Calculated properties

We ran r2SCAN+D3(BJ) on TiVO4 in C2221 and found that its magnetization M is 0.17 μB per atom.